DFT results

Formula  Space group  Case  Theory  Remark  Result  experimental value
Ag2SrZn  R3m, #160  -  DFT-HSE06  -  formation energy -0.18 eV per atom  -
Be3CdS6Zn2  P3m1, #156  -  evGW0@PBEsol  -  computed smallest direct gap 3.184 eV  -
Cu2Rb2Se4Zr  C2/m, #12  -  r²SCAN+rVV10  -  field gradient Vzz (Rb) -4.23 ×10²¹ V/m²; field gradient's asymmetry (Rb) 0.04; quadrupole coupling size (Rb) 13.6 MHz; highest NQR line (Rb) 6.82 MHz; field gradient Vzz (Cu) 1.42 ×10²¹ V/m²; field gradient's asymmetry (Cu) 0.81  -
Al4CoSr  Pmma, #51  -  DFT-r2SCAN  -  nearest neighbours (Co–Al) 2.29 Å; nearest neighbours (Sr–Co) 3.17 Å  -
periclase (MgO)  -  (Li_Mg–N_O) defect complex  DFT-HSE06  -  binding energy (positive if they attract) (Li_Mg(0) + N_O(+3) → Li_Mg–N_O(+3)) 3.58 eV; binding energy (positive if they attract) (Li_Mg(-1) + N_O(+1) → Li_Mg–N_O(0)) 0.79 eV; binding energy (positive if they attract) (Li_Mg(-1) + N_O(0) → Li_Mg–N_O(-1)) 0.15 eV; binding energy (positive if they attract) (Li_Mg(-1) + N_O(-1) → Li_Mg–N_O(-2)) -0.78 eV  -
ordered In0.25Ga0.75Te0.25Se0.75  Cm, #8  sheet, 2L  HSE06+D3  -  cleavage energy 0.18 J/m²  -
β-Al0.25Ga1.75O3/β-Ga2O3 heterostructure on β-AlGaO3(−201)  -  -  a dielectric-dependent hybrid + spin-orbit coupling  -  electron barrier from the first layer into the second -0.176 eV; computed first layer's gap 5.46 eV; computed second layer's gap 5.24 eV  -
tetragonal CsO4Re  I4_1/amd, #141  (001) surface plane, 11.0-Å-thick slab  DFT-r2SCAN  -  surface energy 0.15 J/m²  -
GePdPt  P4/nmm, #129  in the unit cell of PdNiGe  DFT-HSE06  -  computed band gap 0.00 eV  -
Cr2Si2Sm  I4/mmm, #139  -  DFT-r2SCAN  4f moments left out  log moment slope with log volume 0.95; hydrostatic bulk modulus 99.0 GPa  -
LaScSe2  R3m, #160  in the unit cell of YScSe2  DFT-HSE06  -  density of states within about 0.2 eV of the Fermi level 0.232 states/eV per atom; mean Fermi velocity 3.799 10⁵ m/s  -
BiCu2O3  C2/m, #12  -  r²SCAN+U  -  magnetic moment 0.00 μB per atom  -
PPdS  Pbcn, #60  -  r²SCAN+rVV10  -  mean phonon frequency (Pd) 160 cm-1; mean phonon frequency (P) 361 cm-1; mean phonon frequency (S) 288 cm-1  -
CdInAlGeP4  Pc  Si on Al's site  the study of a defect (r²SCAN, against HSE06's band edges)  -  defect's formation energy in mid-gap, under the growth that favours it 0.31 eV  -
Bi2MgO6Ti  R3, #146  -  DFT-r2SCAN  -  elastic constant (C11) 215 GPa; elastic constant (C12) 110 GPa; elastic constant (C13) 36.2 GPa; elastic constant (C33) 145 GPa; elastic constant (C44) 40.6 GPa; elastic constant (C14) 26.0 GPa  -
O9P2Sn4  P-1, #2  -  DFT-r2SCAN  -  energy above hull 41 meV/atom; cohesive energy 4.90 eV/atom; density 4.19 g/cm³; formation energy with spin-orbit coupling -1.867 eV/atom  -
Sn3Ge3Si10  Cm  As substituting for Ge (site 1 of 3), 1 in 6  PET-OMAD-S (machine-learned potential)  -  substitution energy 0.12 eV  -
hexagonal La2O3  -  (N_O–Y_La) defect complex  DFT-HSE06  the host may rearrange around N_O–Y_La(+3)  net spin moment (charge +3) 2 μB  -
ordered K1.5Na0.5PuO3  C2/c, #15  -  r²SCAN+U  -  nearest neighbours (Pu–O) 2.26 Å; nearest neighbours (Na–O) 2.52 Å; nearest neighbours (K–O) 2.64 Å  -
MnP-type CoP  -  -  HSEsol  -  formation energy -0.48 eV per atom  formation enthalpy = -146 kJ/mol (298 K)
NiO4TiZn  Imma, #74  temp. 300 K  r²SCAN+U  -  median free path (heat carriers) 79 nm; median speed (heat carriers) 3.6 km/s; median lifetime (heat carriers) 21 ps  -
Br2Cl4Rb2Te  I4/m, #87  -  r²SCAN+rVV10  -  distance to the next valence band 1.13 eV  -
ZnBeSe2  Cm  -  DFT-r2SCAN  without LO-TO splitting  highest zone-center phonon 513 cm⁻¹  -
ordered Sn0.5Si0.5F3  Fm-3m, #225  (100) surface plane, outermost layer F, subsurface SnSiF4, from the bulk band edges  DFT-r2SCAN  -  surface electron affinity 3.10 eV  -